DFT results

Ba3Cu6SiGe2 (C2/m) / r²SCAN / mean separation ⟨d⟩ between silicon and its 6 closest neighbors: 2.427 angstrom / mean separation ⟨d⟩ between germanium and its 6 closest neighbors: 2.477 angstrom